Simulation summary

formula, symmetry, method, result
triclinic C₁₆H₁₂BrNO, #2, r²SCAN+rVV10, Vzz(O) -12.6 ×10²¹ V/m²; oxygen electric field gradient (EFG) asymmetry parameter 0.66; magnitude of e²qQ/h at the O site 7.80 MHz; highest zero-field quadrupole resonance frequency of the O nuclei 2.18 MHz; Vzz(N) -4.76 ×10²¹ V/m²; nitrogen electric field gradient (EFG) asymmetry parameter 0.64
monoclinic HfZr₂NiPd₃As₄, #6, r²SCAN, Vzz(Hf) 13.4 ×10²¹ V/m²; hafnium electric field gradient (EFG) asymmetry parameter 0.88; magnitude of e²qQ/h at the Hf site 1091 MHz; highest zero-field quadrupole resonance frequency of the Hf nuclei 215 MHz; Vzz(Ni) -2.33 ×10²¹ V/m²; nickel electric field gradient (EFG) asymmetry parameter 0.28
tetragonal Cs₂IF, #129, r²SCAN+rVV10, Vzz(I) -1.61 ×10²¹ V/m²; iodine electric field gradient (EFG) asymmetry parameter 0.00; magnitude of e²qQ/h at the I site 26.8 MHz; highest zero-field quadrupole resonance frequency of the I nuclei 8.04 MHz; Vzz(F) -0.33 ×10²¹ V/m²; fluorine electric field gradient (EFG) asymmetry parameter 0.00
cubic ScNi₄Bi, #216, r²SCAN, Vzz(Sc) 0.00 ×10²¹ V/m²; Vzz(Ni) -5.56 ×10²¹ V/m²; nickel electric field gradient (EFG) asymmetry parameter 0.00; magnitude of e²qQ/h at the Ni site 21.8 MHz; highest zero-field quadrupole resonance frequency of the Ni nuclei 10.9 MHz; Vzz(Bi) 0.00 ×10²¹ V/m²
orthorhombic Pr₂Ga, #62, r²SCAN, Vzz(Ga) 2.06 ×10²¹ V/m²; gallium electric field gradient (EFG) asymmetry parameter 0.98; magnitude of e²qQ/h at the Ga site 8.53 MHz; highest zero-field quadrupole resonance frequency of the Ga nuclei 4.90 MHz
trigonal K₂SeF₆, #164, r²SCAN, Vzz(K) -0.29 ×10²¹ V/m²; potassium electric field gradient (EFG) asymmetry parameter 0.00; magnitude of e²qQ/h at the K site 0.421 MHz; highest zero-field quadrupole resonance frequency of the K nuclei 0.211 MHz; Vzz(Se) 0.069 ×10²¹ V/m²; selenium electric field gradient (EFG) asymmetry parameter 0.00
V6Mo5As, Immm, r²SCAN, Vzz(As) 2.92 ×10²¹ V/m²; arsenic electric field gradient (EFG) asymmetry parameter 0.83; magnitude of e²qQ/h at the As site 21.9 MHz; highest zero-field quadrupole resonance frequency of the As nuclei 12.1 MHz
trigonal AcMgPuO₆, #149, r²SCAN+U, Vzz(Mg) 0.24 ×10²¹ V/m²; magnesium electric field gradient (EFG) asymmetry parameter 0.00; magnitude of e²qQ/h at the Mg site 1.14 MHz; highest zero-field quadrupole resonance frequency of the Mg nuclei 0.343 MHz; Vzz(Ac) -20.9 ×10²¹ V/m²; actinium electric field gradient (EFG) asymmetry parameter 0.00
hexagonal ScHf₂Ti₃, #189, r²SCAN, Vzz(Sc) 2.10 ×10²¹ V/m²; scandium electric field gradient (EFG) asymmetry parameter 0.03; magnitude of e²qQ/h at the Sc site 11.1 MHz; highest zero-field quadrupole resonance frequency of the Sc nuclei 2.39 MHz; Vzz(Hf) 6.31 ×10²¹ V/m²; hafnium electric field gradient (EFG) asymmetry parameter 0.05
trigonal CaMn₂Bi₂, #164, r²SCAN+rVV10, Vzz(Ca) -0.119 ×10²¹ V/m²; calcium electric field gradient (EFG) asymmetry parameter 0.00; magnitude of e²qQ/h at the Ca site 0.118 MHz; highest zero-field quadrupole resonance frequency of the Ca nuclei 0.025 MHz; Vzz(Mn) -1.21 ×10²¹ V/m²; manganese electric field gradient (EFG) asymmetry parameter 0.00
cubic Hf₃Pt₃Sb₄, #220, r²SCAN, Vzz(Hf) 7.15 ×10²¹ V/m²; hafnium electric field gradient (EFG) asymmetry parameter 0.00; magnitude of e²qQ/h at the Hf site 582 MHz; highest zero-field quadrupole resonance frequency of the Hf nuclei 125 MHz; Vzz(Sb) -16.0 ×10²¹ V/m²; antimony electric field gradient (EFG) asymmetry parameter 0.00
orthorhombic Ti₂MoSn, #63, r²SCAN, Vzz(Ti) -3.16 ×10²¹ V/m²; titanium electric field gradient (EFG) asymmetry parameter 0.84; magnitude of e²qQ/h at the Ti site 18.9 MHz; highest zero-field quadrupole resonance frequency of the Ti nuclei 3.74 MHz; Vzz(Mo) 4.64 ×10²¹ V/m²; molybdenum electric field gradient (EFG) asymmetry parameter 0.33